HISS gives Nb5Ir (C2/m) a unit cell volume (Z = 2) of 204.2 Å³.